DFT results

Al2MgPd2 (P4/mbm)
functional: r2SCAN
σ_abs/V for a small spherical nanoparticle in water at λ = 400–700 nm: 14 μm²/μm³
σ_abs/V for a small spherical nanoparticle in water at λ = 700–1350 nm: 6.4 μm²/μm³

La2YIn (I4/mmm)
functional: r2SCAN
σ_abs/V for a small spherical nanoparticle in water at λ = 400–700 nm: 16 μm²/μm³
σ_abs/V for a small spherical nanoparticle in water at λ = 700–1350 nm: 4.6 μm²/μm³

Zr4CuSi4 (C2/m)
functional: r2SCAN
σ_abs/V for a small spherical nanoparticle in water at λ = 400–700 nm: 14 μm²/μm³
σ_abs/V for a small spherical nanoparticle in water at λ = 700–1350 nm: 4.7 μm²/μm³

PSiTe2Th4 (P2/m)
functional: r2SCAN+rVV10
σ_abs/V for a small spherical nanoparticle in water at λ = 400–700 nm: 15 μm²/μm³
σ_abs/V for a small spherical nanoparticle in water at λ = 700–1350 nm: 12 μm²/μm³

Ga2LaRh (Cmcm)
functional: r2SCAN
σ_abs/V for a small spherical nanoparticle in water at λ = 400–700 nm: 16 μm²/μm³
σ_abs/V for a small spherical nanoparticle in water at λ = 700–1350 nm: 5.8 μm²/μm³

LaNiZn (C2/m)
functional: r2SCAN
σ_abs/V for a small spherical nanoparticle in water at λ = 400–700 nm: 17 μm²/μm³
σ_abs/V for a small spherical nanoparticle in water at λ = 700–1350 nm: 4.9 μm²/μm³

Sc2Mg3Al2 (Cmmm)
functional: r2SCAN
σ_abs/V for a small spherical nanoparticle in water at λ = 400–700 nm: 18 μm²/μm³
σ_abs/V for a small spherical nanoparticle in water at λ = 700–1350 nm: 3.2 μm²/μm³

La2AgSn (Fm-3m)
functional: r2SCAN
σ_abs/V for a small spherical nanoparticle in water at λ = 400–700 nm: 17 μm²/μm³
σ_abs/V for a small spherical nanoparticle in water at λ = 700–1350 nm: 5.1 μm²/μm³

BiSc2TeO8 (Cmmm)
functional: r2SCAN
σ_abs/V for a small spherical nanoparticle in water at λ = 400–700 nm: 7.7 μm²/μm³
σ_abs/V for a small spherical nanoparticle in water at λ = 700–1350 nm: 15 μm²/μm³

Au3Cu4 (I4/mmm)
functional: r2SCAN
σ_abs/V for a small spherical nanoparticle in water at λ = 400–700 nm: 29 μm²/μm³
σ_abs/V for a small spherical nanoparticle in water at λ = 700–1350 nm: 1.7 μm²/μm³

CoPdRh (Cmcm)
functional: r2SCAN
σ_abs/V for a small spherical nanoparticle in water at λ = 400–700 nm: 9.9 μm²/μm³
σ_abs/V for a small spherical nanoparticle in water at λ = 700–1350 nm: 2.8 μm²/μm³

La2Pd2Ag (P4/mbm)
functional: r2SCAN
σ_abs/V for a small spherical nanoparticle in water at λ = 400–700 nm: 22 μm²/μm³
σ_abs/V for a small spherical nanoparticle in water at λ = 700–1350 nm: 6.2 μm²/μm³

Al6CaY (Pmm2)
functional: r2SCAN
σ_abs/V for a small spherical nanoparticle in water at λ = 400–700 nm: 10 μm²/μm³
σ_abs/V for a small spherical nanoparticle in water at λ = 700–1350 nm: 3.7 μm²/μm³

SrCuSn (P-6m2)
functional: r2SCAN
σ_abs/V for a small spherical nanoparticle in water at λ = 400–700 nm: 28 μm²/μm³
σ_abs/V for a small spherical nanoparticle in water at λ = 700–1350 nm: 12 μm²/μm³

La6Mg23P (Fm-3m)
functional: r2SCAN
σ_abs/V for a small spherical nanoparticle in water at λ = 400–700 nm: 19 μm²/μm³
σ_abs/V for a small spherical nanoparticle in water at λ = 700–1350 nm: 3.8 μm²/μm³

Al2B2CrMo (Amm2)
functional: r2SCAN
σ_abs/V for a small spherical nanoparticle in water at λ = 400–700 nm: 7.5 μm²/μm³
σ_abs/V for a small spherical nanoparticle in water at λ = 700–1350 nm: 3.4 μm²/μm³

La2Rh2Ag (P4/mbm)
functional: r2SCAN
σ_abs/V for a small spherical nanoparticle in water at λ = 400–700 nm: 15 μm²/μm³
σ_abs/V for a small spherical nanoparticle in water at λ = 700–1350 nm: 4.2 μm²/μm³

Be2Hf2Tl (Cmmm)
functional: r2SCAN
σ_abs/V for a small spherical nanoparticle in water at λ = 400–700 nm: 13 μm²/μm³
σ_abs/V for a small spherical nanoparticle in water at λ = 700–1350 nm: 5.7 μm²/μm³

V6W5Ru (Immm)
functional: r2SCAN
σ_abs/V for a small spherical nanoparticle in water at λ = 400–700 nm: 10 μm²/μm³
σ_abs/V for a small spherical nanoparticle in water at λ = 700–1350 nm: 4.0 μm²/μm³

SrMg11Al (C2/m)
functional: r2SCAN
σ_abs/V for a small spherical nanoparticle in water at λ = 400–700 nm: 8.5 μm²/μm³
σ_abs/V for a small spherical nanoparticle in water at λ = 700–1350 nm: 2.2 μm²/μm³

CMg23Pr6 (Fm-3m)
functional: r2SCAN
σ_abs/V for a small spherical nanoparticle in water at λ = 400–700 nm: 13 μm²/μm³
σ_abs/V for a small spherical nanoparticle in water at λ = 700–1350 nm: 4.0 μm²/μm³

AlSe2Y3 (Immm)
functional: r2SCAN+rVV10
σ_abs/V for a small spherical nanoparticle in water at λ = 400–700 nm: 22 μm²/μm³
σ_abs/V for a small spherical nanoparticle in water at λ = 700–1350 nm: 7.7 μm²/μm³

Ga2MgPd2Sr (P-3m1)
functional: r2SCAN
σ_abs/V for a small spherical nanoparticle in water at λ = 400–700 nm: 34 μm²/μm³
σ_abs/V for a small spherical nanoparticle in water at λ = 700–1350 nm: 2.7 μm²/μm³

Ga8SnZn2 (Cmmm)
functional: r2SCAN
σ_abs/V for a small spherical nanoparticle in water at λ = 400–700 nm: 8.3 μm²/μm³
σ_abs/V for a small spherical nanoparticle in water at λ = 700–1350 nm: 2.0 μm²/μm³

B4ScTi (P6/mmm)
functional: r2SCAN
σ_abs/V for a small spherical nanoparticle in water at λ = 400–700 nm: 13 μm²/μm³
σ_abs/V for a small spherical nanoparticle in water at λ = 700–1350 nm: 9.1 μm²/μm³

CHf3Pt (Cmcm)
functional: r2SCAN
σ_abs/V for a small spherical nanoparticle in water at λ = 400–700 nm: 20 μm²/μm³
σ_abs/V for a small spherical nanoparticle in water at λ = 700–1350 nm: 4.8 μm²/μm³

AlCrIrMn (F-43m)
functional: r2SCAN
σ_abs/V for a small spherical nanoparticle in water at λ = 400–700 nm: 12 μm²/μm³
σ_abs/V for a small spherical nanoparticle in water at λ = 700–1350 nm: 4.3 μm²/μm³

Mg4Pt3 (R-3m)
functional: r2SCAN
σ_abs/V for a small spherical nanoparticle in water at λ = 400–700 nm: 19 μm²/μm³
σ_abs/V for a small spherical nanoparticle in water at λ = 700–1350 nm: 4.0 μm²/μm³

Au2PdSn2 (C2/c)
functional: r2SCAN
σ_abs/V for a small spherical nanoparticle in water at λ = 400–700 nm: 14 μm²/μm³
σ_abs/V for a small spherical nanoparticle in water at λ = 700–1350 nm: 3.0 μm²/μm³

Co2IrPt (R-3m)
functional: r2SCAN
σ_abs/V for a small spherical nanoparticle in water at λ = 400–700 nm: 11 μm²/μm³
σ_abs/V for a small spherical nanoparticle in water at λ = 700–1350 nm: 2.8 μm²/μm³

HfIrRuTi (F-43m)
functional: r2SCAN
σ_abs/V for a small spherical nanoparticle in water at λ = 400–700 nm: 9.3 μm²/μm³
σ_abs/V for a small spherical nanoparticle in water at λ = 700–1350 nm: 6.8 μm²/μm³

AgAu3Zn (P-1)
functional: r2SCAN
σ_abs/V for a small spherical nanoparticle in water at λ = 400–700 nm: 30 μm²/μm³
σ_abs/V for a small spherical nanoparticle in water at λ = 700–1350 nm: 1.2 μm²/μm³